Mn1 N2 Sr1 in Cmce by r2SCAN + SOC → orbital moments (spins along a, Mn) -0.015 μB, orbital moments (spins along b, Mn) -0.016 μB